Compound  Symmetry  Case  Theory  Energy of defect formation with the Fermi level at the gap centre [eV]
Bi6 O20 P4 Sr1  P-1  substitutional chlorine on the oxygen site (Cl<sub>O</sub>), site 2i at 0.32 0.91 0.9, in the growth that favours it most  r²SCAN with HSE06 band edges  1.41